Calculated properties

r²SCAN gives NaTi2SbO6 (space group R3) a M_tot per f.u. of 0.00 Bohr magnetons. r²SCAN gives Ba2TiVS6 (space group P-3m1, no. 164) (remark: other calculations of this phase find no net moment) a magnetic moment per formula unit of 0.62 μB. r²SCAN predicts that Th3Zr2Sb2S (space group P4/mmm, no. 123) has a total magnetic moment of 0.00 μB per formula unit. r²SCAN+rVV10 predicts that LiUCl6 (space group R-3) (remark: the magnetic order is undecided) has a total spin moment per formula unit of 1.00 μB. r²SCAN+U gives CuMnO2 (space group C2/m, no. 12) a net magnetic moment of 0.00 μB per formula unit. r²SCAN+U gives Li2LaCeF8 (space group I-4, no. 82) a total spin moment of 1.00 μB/formula unit. r²SCAN+rVV10 predicts that Sc5SiSe4 (space group I4/m, no. 87) has a total magnetic moment of 0.00 μB/formula unit. r²SCAN+rVV10 gives CrTiF5 (space group Immm) (remark: another spin order may be lower) a net magnetic moment of 5.00 μB/formula unit. r²SCAN predicts that Cr2VO5 (space group P-1, no. 2) has a magnetic moment of 7.00 μB per formula unit. GGA-PBEsol gives PdNi4 (space group C2/m) (remark: another spin order may be lower) a net magnetisation of 2.92 μB per formula unit. r²SCAN+rVV10 predicts that Pd3Bi2S2 (space group I213) has a magnetic moment of 0.00 μB per formula unit. HSE gives CuSb31O48 (space group P1, no. 1) a net moment per formula unit of 0.00 μB. r²SCAN+U predicts that CoCrO3 (space group R-3) has a magnetic moment of 0.00 μB per formula unit. r²SCAN+rVV10 gives cubic CuRh2O4 a total spin moment of 1.04 μB/formula unit. GGA-PBE gives HoAu (space group Cmcm) (remark: 4f moments left out) a net magnetisation of 0.00 μB per formula unit. r²SCAN predicts that VW (space group Pm-3m, no. 221) has a total spin moment of 0.00 μB per formula unit. r²SCAN predicts that Nb2Tc (space group I4/mmm, no. 139) has a magnetic moment of 0.00 μB per formula unit. optB88-vdW gives HfPdCoGa (space group F-43m, no. 216) a net magnetic moment of 0.41 μB/formula unit. r²SCAN predicts that SrAl47Si16 (space group I4/mmm, no. 139) has a magnetic moment of 0.00 μB per formula unit. PBE+U predicts that Fe2MoO6 (space group P42/mnm, no. 136) has a net magnetic moment of 0.00 μB/formula unit. r²SCAN+rVV10 predicts that Ga2SeO6 (space group P42/mnm, no. 136) has a total magnetic moment of 0.00 μB per formula unit. r²SCAN+rVV10 predicts that Zr3BrCl7 (space group P3m1, no. 156) has a net magnetic moment of 0.00 μB/formula unit. GGA-PBEsol gives ZrSn3O8 (space group P21212, no. 18) a magnetic moment of 0.00 μB/formula unit. AM05 gives Rb2MoI4Br2 (space group I4/mmm, no. 139) (remark: another spin order may be lower) a magnetic moment of 2.00 μB/formula unit. GGA-PBEsol predicts that SrLaFeTiBN3 (space group P4/nmm, no. 129) (remark: the magnetic order is undecided) has a net moment per formula unit of 1.1 μB. GGA-PBEsol predicts that Pd2Ag11Zn7 (space group P4/mmm, no. 123) has a magnetic moment per formula unit of 0.00 μB. r²SCAN+rVV10 predicts that Ba4P2O (space group I4/mmm, no. 139) has a total spin moment per formula unit of 0.00 μB. r²SCAN predicts that β-LiRhO2 has a magnetic moment of 0.00 μB/formula unit. HSEsol gives Mg8PtCd7Sn16P32 (space group P-4, no. 81) a magnetic moment of 0.00 μB/formula unit. LDA predicts that FeCo4Pt (space group P6/mmm, no. 191) has a magnetic moment of 9.56 μB per formula unit. r²SCAN+rVV10 gives Ti8CO4 (space group P-4m2, no. 115) a total magnetic moment per formula unit of 0.00 μB. r²SCAN+rVV10 predicts that Nb6FePt (space group Pm-3, no. 200) has a total spin moment per formula unit of 0.00 μB.